Calculated properties

At the r2SCAN level, Cu₂FO₄P in C2/c shows an E above hull of 0.0 meV per atom, a cohesive energy of the solid of 4.63 eV per atom and a density of 4.65 g/cm^3.
According to r2SCAN, NbO(AsO4) in Pnma has an E above hull of 10 meV per atom, a cohesive energy of the solid of 5.46 eV per atom and a density of 3.72 g/cm^3.
At the r²SCAN+rVV10 level, Br₂LuSe₂ in P1̄ shows an E above hull of 75 meV per atom, a cohesive energy of the solid of 3.97 eV per atom and a density of 5.27 g/cm^3.
At the r2SCAN level, MnNa₂SSe₂ in C2/m shows an E above hull of 30 meV per atom, a cohesive energy of the solid of 3.25 eV per atom and a density of 3.88 g/cm^3.
According to r²SCAN+rVV10, Ba6Sb2PBr3 in C2/m has an E above hull of 27 meV per atom, a cohesive energy of the solid of 4.05 eV per atom, a density of 4.62 g/cm^3 and a ΔE_f with SOC of -1.805 eV per atom.
According to r²SCAN+rVV10, GaInSSe in P3m1 has an E above hull of 78 meV per atom, a cohesive energy of the solid of 3.50 eV per atom and a density of 4.84 g/cm^3.
At the r²SCAN+rVV10 level, C₁₃H₉Cl₂N₅ in P1̄ shows an E above hull of 361 meV per atom, a cohesive energy of the solid of 5.05 eV per atom and a density of 1.63 g/cm^3.
According to r²SCAN+U+rVV10, C₁₂H₂₀Ca₂CuN₆O₂₂ in P1̄ has an E above hull of 253 meV per atom and a density of 2.10 g/cm^3.
According to r2SCAN, La₃O₁₀Re₂ in C2/m has an E above hull of 0.0 meV per atom, a cohesive energy of the solid of 6.54 eV per atom, a density of 7.87 g/cm^3 and a ΔE_f with SOC of -2.848 eV per atom.
According to r2SCAN, Pa2O4S in R-3m has an E above hull of 17 meV per atom, a cohesive energy of the solid of 7.31 eV per atom, a density of 9.65 g/cm^3 and a ΔE_f with SOC of -3.467 eV per atom.
According to r²SCAN+rVV10, As₂SSe₂ in P1̄ has an E above hull of 97 meV per atom, a cohesive energy of the solid of 2.98 eV per atom and a density of 4.26 g/cm^3.
At the r2SCAN level, Ba₄PSn in C2/c shows an E above hull of 68 meV per atom, a cohesive energy of the solid of 3.30 eV per atom, a density of 4.08 g/cm^3 and a ΔE_f with SOC of -0.837 eV per atom.
According to r²SCAN+U, NaCo(HCO₂)₃ in C2 has an E above hull of 120 meV per atom and a density of 1.98 g/cm^3.
At the r²SCAN+rVV10 level, Br₆IrK₂Tl in R3̄ shows an E above hull of 44 meV per atom, a cohesive energy of the solid of 3.16 eV per atom, a density of 4.94 g/cm^3 and a ΔE_f with SOC of -1.076 eV per atom.
According to r2SCAN, Rb4BaU3O12 in Im-3m has an E above hull of 20 meV per atom, a cohesive energy of the solid of 5.78 eV per atom, a density of 6.56 g/cm^3 and a ΔE_f with SOC of -3.034 eV per atom.
At the r²SCAN+U+rVV10 level, KCaFeBr5 in C2/c shows an E above hull of 56 meV per atom and a density of 3.34 g/cm^3.